Computed values

We ran hybrid DFT (HSE06) on electrons trapped by the film itself in amorphous HfO2 (remark: this method missed its lab check; a learned potential made the glass) and found that its SD of vertical charge transition level from E_VBM across defect sites (q: -1 → 0) is 0.14 eV and its SD of vertical charge transition level from E_VBM across defect sites (q: -2 → -1) is 0.36 eV. When CaHf4Rh5 (space group P4/mmm, #123) is calculated with DFT (r2SCAN), the mean net atomic charge of Ca from Bader analysis is 1.31 e, the mean net atomic charge of Hf from Bader analysis is 1.65 e and the mean net atomic charge of Rh from Bader analysis is -1.58 e. We ran r²SCAN, of the electrons alone, at long wavelengths on sodium hexafluorotitanate (Na2TiF6) (space group R3, #146) and found that its birefringence δ is 0.022 and its n is 1.415. Experiment gives Na2TiF6 (P321) a refractive index of 1.412 (at 589 nm, least principal value). When FrCuH4 (space group C2/m, #12) is calculated with r²SCAN+SOC, the spin-orbit-induced spin splitting in the valence band is 0.00 meV, the spin-splitting coefficient α_VB is 0.00 eV Å, the spin-orbit-induced spin splitting in the conduction band is 0.00 meV and the spin-splitting strength α in the conduction band is 0.00 eV Å. We ran r²SCAN+rVV10 on amorphous Sn53In47 oxide (remark: a learned potential made the glass; this method failed its lab check; its conductivities tend to be low) and found that its κ_AF at 300 K is 0.809 W/(m K) and its thermal diffusivity at 300 K is 0.329 mm²/s. We ran DFT (r2SCAN) on Cs2Pt(IO3)6 (space group R-3) and found that its valence-band hole effective mass within the ab plane is 7.6 m_0 and its effective mass of holes in the c direction is 8.4 m_0. When Y3As2Se (space group Immm) is calculated with isotropic Eliashberg theory in r²SCAN, the isotropic Eliashberg T_c is 0.0 K. We ran r²SCAN+rVV10 on the (001) face of magnesium germanium nitride (MgGeN2) (space group I-42d, #122) (remark: may be polar) and found that its surface energy γ is 2.83 J m⁻². We ran Boltzmann equation in the hybrid HSE06 on Sm2Te3 (space group Pnma) and found that its HSE06 BTE fraction of phonon thermal conductivity arising from intermode tunneling at 300 K is 11.58 % and its HSE06-BTE average phonon linewidth normalized by frequency at 300 K is 1.26 %. When Co4Pt (space group I4/m, #87) is calculated with DFT (r2SCAN), the second-order elastic constant C16 is -32.5 GPa. When Rb2TcBr5Cl (space group I4mm, #107) is calculated with r²SCAN+rVV10, the distance to the convex hull is 3 meV per atom, the crystal binding energy relative to isolated atoms is 3.28 eV atom⁻¹ and the calculated density is 4.24 g/cm^3. When the point defect Nb_Si in sinoite (disilicon dinitride oxide) is calculated with hybrid DFT (HSE06), the PL band width W(300 K) for electron capture by the +1 state is 0.75 eV.